{"compound": "Sn₃Si₂GeN₈", "space_group": "No. 8", "system": "at 10 GPa", "method": "r²SCAN+D3(BJ)", "static dielectric constant κ": 16.9}
{"compound": "UCuNaTe₃", "space_group": "No. 63", "method": "r²SCAN+rVV10", "mean Bader charge on sodium atoms [e]": 0.87, "mean Bader charge on copper atoms [e]": 0.12, "mean Bader charge on uranium atoms [e]": 1.75, "mean Bader charge on tellurium atoms [e]": -0.92}
{"compound": "SnMnCu₂Te₃S", "space_group": "No. 8", "method": "r²SCAN+rVV10", "n-type DOS effective mass [m₀]": 0.20, "NC (300 K) [per cm³]": 2.3e+18, "energy offset of the next same-spin conduction band [eV]": 0.82, "effective mass (holes) [m₀]": 0.69, "density of states effective mass of holes [m₀]": 1.3, "effective valence band density of states (300 K) [per cm³]": 3.8e+19}
{"compound": "Ag2Al2TeSe3", "space_group": "C2", "system": "F on Se's site, site 4c at 0.25 0.27 0.71, in the growth that favours it most", "method": "r²SCAN+rVV10 with HSE06 band edges", "defect formation energy E^f for a mid-gap Fermi level [eV]": 1.85}